DFT results

Q: What does MACE-MPA-0 (machine-learned potential) give for MoNi9Bi2 (space group P4/mmm)?
A: The unit-cell volume (12 atoms) is 159.1 Å³.

Task: estimate the r²SCAN+U result for TaF5 (space group I4/m).
Answer: unit cell volume 169.1 Å³ and number of formula units Z 2

Task: estimate the HSE06 result for YRu$_{2}$GeP (space group I4mm).
Answer: cell volume V 163.7 Å³ and number of atoms in the cell 10

Q: What does rev-vdW-DF2 give for HfPt$_{2}$SSe$_{5}$ (space group Cm)?
A: The volume of the conventional unit cell (18 atoms) is 399.9 Å³ and the volume per atom is 22.22 Å³.

Q: What does r2SCAN give for ScTaCo$_{2}$Bi$_{2}$ (space group I-42d)?
A: The unit cell volume is 453.4 Å³ and the number of atoms in the cell is 24.

Q: What does HSE12 give for BaCaAsP (space group P3m1)?
A: The unit cell volume is 120.4 Å³, the number of atoms in the cell is 4 and the volume per atom is 30.10 Å³.

Task: estimate the r2SCAN result for Fe$_{2}$Co$_{2}$Ge (space group R-3m).
Answer: volume of the unit cell (hexagonal axes) 345.0 Å³ and number of formula units Z 6

Task: estimate the AM05 result for Na2ZnSnSe4 (space group I-42m).
Answer: unit-cell volume (Z = 2) 379.2 Å³

Q: What does optB86b-vdW give for CaTaO$_{2}$N (space group Pmc2$_{1}$)?
A: The volume of the conventional unit cell (20 atoms) is 245.6 Å³ and the volume per atom is 12.28 Å³.

Q: What does B3LYP give for holmium orthoferrite (HoFeO$_{3}$)?
A: The conventional cell volume is 228.2 Å³ and the number of atoms in the cell is 20.

Task: estimate the PBEsol result for Hf$_{5}$C$_{4}$N (space group Immm).
Answer: unit cell volume (20 atoms) 241.6 Å³

Q: What does PET-MAD-S 1.6 (machine-learned potential) give for Nb4VC5 (space group R-3m)?
A: The unit cell volume (hexagonal axes) is 326.4 Å³ and the number of formula units Z is 3.